Simulation summary

| compound | space group | case | method | remark | formation energy [eV] |
|---|---|---|---|---|---|
| rhombohedral BiNaS2 | R-3m | neutral Na_{Bi} center, 28-atom supercell, referenced to the pure elements | DFT (PBEsol) | - | 0.89 |
| monoclinic ordered Sn0.375Si0.125Ge0.5 | Cm | neutral Sn_{Si} center, 32-atom supercell, referenced to the pure elements | DFT (r2SCAN) | - | 0.07 |
| trigonal CSi3 | P3m1 | neutral V_{Si} center (next to 1 C), supercell size: 36 atoms, chemical potential limit: Si-rich | DFT (PBEsol) | - | -1.28 |
| orthorhombic ordered MoSe1.5Te0.5 | Pmn21 | neutral Se_{Mo} center (next to 6 Se), 24-atom supercell, referenced to the pure elements | PBE+D3(BJ) | - | 4.99 |
| hexagonal ordered W0.5Mo0.5N | P63/mmc | neutral V_{N} center, 32-atom supercell, referenced to the pure elements | SevenNet-0 (machine-learned potential) | - | 1.16 |
| trigonal C3GeSi3Sn | P3m1 | neutral V_{Si} center (next to 3 C), 32-atom supercell, referenced to the pure elements | MACE-MPA-0 (machine-learned potential) | - | -0.77 |
| trigonal Al3As2Sb | P3m1 | neutral V_{Al} center (next to 3 As and 1 Sb), 54-atom supercell, referenced to the pure elements | DFT (PBEsol) | doubtful | 2.91 |
| SiGe | Cm | neutral Si vacancy (site 2 of 6), 36-atom cell, Si-rich | revPBE | doubtful: it includes the strain energy of another functional's geometry | 2.26 |